Within DFT (r2SCAN), low-cristobalite AlO4P (C2221, no. 20) is found to have a VB1–VB2 splitting of 0.21 eV.
Within DFT (r2SCAN), orthorhombic Ge2Mo (remark: without LO-TO splitting) is found to have a highest Γ-point phonon frequency of 299 cm^-1.